First-principles data

cubic Al4 Ni1 O8 Zn1 (space group F-43m); r2SCAN+U; conventional cell volume (56 atoms) 528.6 Å³
high quartz (silica); DFT-LDA; conventional cell volume (9 atoms) 121.7 Å³